First-principles data

La3Y2AlO9 (P3m1) | DFT (r2SCAN) | unit cell volume 213.7 Å³ | number of atoms in the cell 15
Tl3HoSb2Se6 (C2/m) | r2SCAN+rVV10 | unit cell volume 678.2 Å³ | number of formula units Z 2 | volume per atom 28.26 Å³
Bi4As3Te (Pm) | r2SCAN+rVV10 | unit cell volume (Z = 1) 233.6 Å³ | volume per atom 29.20 Å³
Ba2NbO4 (I4/mmm) | DFT (r2SCAN) | volume of the unit cell (14 atoms) 225.5 Å³ | volume per atom 16.11 Å³
Ca2InGaON2 (Pnma) | DFT (r2SCAN) | volume of the unit cell (28 atoms) 419.2 Å³ | volume per atom 14.97 Å³
Sc3Ni4Si4 (Immm) | DFT (r2SCAN) | volume of the conventional unit cell 310.0 Å³ | number of atoms in the cell 22 | volume per atom 14.09 Å³
SrMg2CdH8 (P-3m1) | PET-OMat-S (machine-learned potential) | unit cell volume (Z = 1) 149.2 Å³ | volume per atom 12.43 Å³
N (P63/mmc) | DFT-LDA | unit cell volume (4 atoms) 70.43 Å³ | volume per atom 17.61 Å³
RuPdSb6 (C2/m) | r2SCAN+rVV10 | volume of the unit cell (32 atoms) 812.2 Å³ | volume per atom 25.38 Å³
KScGeTe3 (P21/m) | r2SCAN+rVV10 | unit cell volume 389.4 Å³ | number of formula units Z 2 | volume per atom 32.45 Å³
In4AlP5 (I-4m2) | DFT (PBEsol) | volume of the unit cell 486.1 Å³ | number of formula units Z 2 | volume per atom 24.31 Å³
LiHfRhSi (F-43m) | DFT-LDA | conventional cell volume (Z = 4) 222.2 Å³ | volume per atom 13.89 Å³
PbAsO2Cl (P212121) | DFT (r2SCAN) | conventional cell volume 801.2 Å³ | number of atoms in the cell 40
Hf3IrGa5 (P-62m) | DFT (r2SCAN) | unit cell volume (9 atoms) 152.3 Å³
PtNi2CuRu4 (P4mm) | DFT (PBEsol) | volume of the conventional unit cell 101.1 Å³ | number of atoms in the cell 8 | volume per atom 12.64 Å³
Zr2B2C (R-3m) | DFT (r2SCAN) | unit cell volume (hexagonal axes, Z = 3) 171.3 Å³
Ni2CuAl (Pmmm) | DFT (PBEsol) | conventional cell volume 44.85 Å³ | number of atoms in the cell 4
In4Sb3P (P-43m) | DFT (PBE) | conventional cell volume 270.1 Å³ | number of formula units Z 1 | volume per atom 33.76 Å³
K2PdC2 (P-3m1) | DFT (PBE) | volume of the unit cell 122.0 Å³ | number of formula units Z 1
Sn3PbI8 (P-3m1) | PBE+D3(BJ) | cell volume V 487.2 Å³ | number of atoms in the cell 12
Zn3Se2S (Cc) | DFT (r2SCAN) | unit-cell volume 519.1 Å³ | number of atoms in the cell 24 | volume per atom 21.63 Å³
PtB (P6_3/mmc) | DFT (PBEsol) | cell volume V 44.14 Å³ | number of atoms in the cell 4
SnGe7 (P-43m) | GFN1-xTB (tight binding) | cell volume 201.4 Å³ | number of formula units Z 1 | volume per atom 25.17 Å³
TaMnAl (Cmcm) | DFT (r2SCAN) | unit cell volume (24 atoms) 357.6 Å³